Bi6MnTe10 (R-3m, #166) was studied in r²SCAN+rVV10 and PBEsol+U, where its static dielectric constant ε_0 equals 67.9.
Within r²SCAN+rVV10 with HSE06 band edges, tetragonal CdSnP2(110) on a tetragonal AlInAs2(100) [zincblende (110)] substrate is found to have a valence band discontinuity ΔE_v (positive if higher in CdSnP2) of -0.211 eV and a conduction band discontinuity ΔE_c (positive if higher in CdSnP2) of -0.410 eV.
Within r²SCAN+SOC, Ti2V (P21/m, #11) is found to have an orbital moment μ_L of V for b-axis magnetisation of -0.020 Bohr magnetons.
Ba2CN2BrI (Cm, #8) was studied in SOGGA, where its lowest Γ-point phonon frequency excluding acoustic modes (imaginary reported as negative) equals 51.13 cm⁻¹, its average electronic part of the relative permittivity equals 3.730 and its static refractive index n(0) averaged over directions equals 1.931.
TiO2(101) [I41/amd] on an orthorhombic MgTi2O5(001) substrate was studied in r²SCAN+rVV10 with HSE06 band edges, where its valence band discontinuity ΔE_v (positive if higher in TiO2) equals 0.109 eV and its conduction band discontinuity ΔE_c (positive if higher in TiO2) equals -0.748 eV.
Within r²SCAN+U, MnP3O9 (P-1, #2) is found to have a VB1–VB2 splitting in the spin channel of the VBM of 0.09 eV.
ordered Sr0.25Ca0.75S (P4/mmm, #123) was studied in vdW-DF2, where its heat of formation equals -2.56 eV per atom.
Within r²SCAN+U, CuRuTeO6 (C2/c, #15) is found to have an energy above the ground-state hull of 76 meV atom⁻¹, a density ρ of 6.35 g cm⁻³ and a spin-orbit-corrected formation energy per atom of -1.031 eV per atom.